DFT results

* ScSi2 in Cmcm: DFT-HSE06 unit-cell volume (Z = 4) 199.5 Å³, volume per atom 16.62 Å³
* Li<sub>3</sub>Bi<sub>2</sub>PuSe<sub>6</sub> (lithium bismuth plutonium selenide) in C2/m, No. 12: DFT-r2SCAN unit-cell volume (Z = 2) 586.6 Å³, volume per atom 24.44 Å³
* PbAl2ZrO6 in P-3m1: DFT-PBE cell volume V (10 atoms) 125.3 Å³
* antiperovskite Na<sub>3</sub>SeH: PET-OMAD-S (machine-learned potential) unit-cell volume 91.11 Å³, number of formula units Z 1, volume per atom 18.22 Å³
* CdZn<sub>2</sub>Be<sub>2</sub>S<sub>5</sub> (cadmium zinc beryllium sulfide) in P2<sub>1</sub>, No. 4: r2SCAN+rVV10 volume of the conventional unit cell (20 atoms) 361.4 Å³
* TaAl intermetallic in Pm-3m, No. 221: PET-OMat-S (machine-learned potential) unit-cell volume (2 atoms) 33.49 Å³
* Ir3Cd2P in P4132: DFT-r2SCAN conventional cell volume (Z = 4) 377.8 Å³, volume per atom 15.74 Å³
* YNi<sub>2</sub>Ge<sub>2</sub> (yttrium nickel germanide) in I4/mmm, No. 139: MACE-MPA-0 (machine-learned potential) unit cell volume 162.5 Å³, number of atoms in the cell 10
* InGa<sub>5</sub>Al<sub>2</sub>N<sub>4</sub>P<sub>4</sub> in P1, No. 1: DFT-r2SCAN unit cell volume 253.2 Å³, number of formula units Z 1
* Hf<sub>4</sub>CdC<sub>3</sub> (hafnium cadmium carbide) in P6<sub>3</sub>/mmc, No. 194: DFT-r2SCAN volume of the conventional unit cell (16 atoms) 240.8 Å³
* cubic ScN: RPBE volume of the conventional unit cell 94.34 Å³, number of formula units Z 4
* Mn<sub>4</sub>Ir<sub>7</sub>P<sub>6</sub> (manganese iridium phosphide) in I4/mmm, No. 139: DFT-PBE conventional cell volume (34 atoms) 487.9 Å³